First-principles data

Formula, Symmetry, Case, Method, Remark, Result
Ac₅Mo₂O₁₂, "C2/m, #12", -, r2SCAN+U, -, electronic density of states N(EF) with SO coupling 0.06 per eV per atom
BaCaCuO3, C2/m, at 300 K, r2SCAN, -, median free path of the heat carriers 24 nm; median group speed of heat-conducting phonon modes 2.8 km s⁻¹; τ_median of heat-conducting phonons 7.9 ps
Ca₂PbTe₃, "I4/mmm, #139", -, r2SCAN+rVV10, -, G 26 GPa; modulus of elasticity in tension 65 GPa
ZrTiAg, "P4/nmm, #129", -, PET-OMat-S (machine-learned potential), -, VRH shear modulus G 32.49 GPa; polycrystalline Young's modulus (Hill) 87.81 GPa; stiffness matrix element C11 114.9 GPa; stiffness matrix element C12 96.80 GPa; stiffness matrix element C13 77.58 GPa; stiffness matrix element C33 153.8 GPa
RbIn4, I4/mmm, (101) surface, r2SCAN, -, work function φ 2.7 eV
Mg3TeSe2, Cc, -, r2SCAN+rVV10, -, average volume per atom 28 Å³/atom
Fm-3m YH2(110) on C2/m As2Te3(001), -, -, r2SCAN+rVV10, -, minimum interfacial distance 2.72 Å; interface dipole potential -2.35 eV
half-Heusler TiNiPb, -, -, r2SCAN, -, compression modulus 125 GPa
nickel subsulfide (10-11) [R32] on a tungsten(110) [Im-3m] substrate, -, -, r2SCAN+rVV10, -, work of separation W_sep 3.30 J m-2; minimum interfacial distance 2.34 Å; work function of the film minus that of the substrate -0.244 eV
La₃Mg₄Ir₄, "Immm, #71", -, r2SCAN, -, 5d-projected local density of states at the Fermi level per eV per lanthanum atom 0.52; 4f-projected local density of states at the Fermi level per eV per lanthanum atom 0.057; 5d-projected local density of states at the Fermi level per eV per iridium atom 0.25
ordered ZnIn₀.₅Ga₀.₅, "P4/mmm, #123", -, SG4, -, calculated E_gap 0.0 eV
GdYbAgS3, C2/m, 155Gd Mössbauer spectrum, r2SCAN, -, Gd isomer shift relative to the SmPd₃ source 0.54 mm/s; gadolinium nuclear quadrupole coupling e²Qq -1.18 mm/s; Vzz(Gd) -2.67 ×10²¹ V/m²; EFG asymmetry (Gd) 0.56
Sr₃Ag₂Au₄, "C2/m, #12", -, r2SCAN, -, ε2^inter(0.5 eV) 46; ε2^inter(0.75 eV) 22; ε2^inter(1 eV) 11; ε2^inter(1.25 eV) 9.4; ε2^inter(1.5 eV) 15; ε2^inter(2 eV) 12
K₃AgSn₃Se₈, "P4/nbm, #125", -, r2SCAN+rVV10, -, heat of formation -0.8 eV atom⁻¹
Mg₂RuIrP₂, "Ibam, #72", -, r2SCAN, -, plasma frequency ωp 3.09 eV; RMS Fermi velocity 4.09 ×10⁵ m/s; ρ·λ 22.3 ×10⁻¹⁶ Ω m²; min. plasma freq. 2.57 eV; maximum Drude plasma frequency 3.37 eV; product of resistivity and electron mean free path along the most favourable axis 19.4 ×10⁻¹⁶ Ω m²
Mn₃GeN, "Pm-3m, #221", -, r2SCAN, -, reflectance at 450 nm 47 %; reflectance at 550 nm 50 %; reflectance at 633 nm 53 %; reflectance at 650 nm 53 %
La2Al3Ge2, C2/m, -, r2SCAN, -, calculated E_gap 0.0 eV
ordered Ba₀.₇₅Ca₀.₂₅O, "Amm2, #38", -, r2SCAN, has imaginary modes; without LO-TO splitting, ω_max(Γ) 334 cm^-1
Fe₇Co₃, "P3m1, #156", -, vdW-DF2, -, heat of formation 0.1 eV atom⁻¹
Ti₅Sn₃S, "P6₃/mcm, #193", -, r2SCAN, -, 3d-projected local density of states at the Fermi level per eV per titanium atom 1.00; 5s-projected local density of states at the Fermi level per eV per tin atom 0.004; 5p-projected local density of states at the Fermi level per eV per tin atom 0.062; 3p-projected local density of states at the Fermi level per eV per sulfur atom 0.067
Gd3WB7, Cmcm, -, r2SCAN, -, ⟨V_Bader⟩(Gd) 15.8 Å³; ⟨V_Bader⟩(W) 13.8 Å³; ⟨V_Bader⟩(B) 10.5 Å³
Nowotny–Juza lithium zinc arsenide, -, -, r2SCAN, signs depend on the cell's orientation, ionic Pockels coefficient r41 1.39 pm/V
Na₂CdSiSe₃Te, "Cm, #8", under 0.5 GPa pressure, r2SCAN0, -, calculated E_gap 2.8 eV
Sr₂AlPN₄, "I-4, #82", -, "r2SCAN+U ΔSCF, scaled to measurement", -, estimated lowest 4f→5d absorption energy of Ce³⁺ 2.60 eV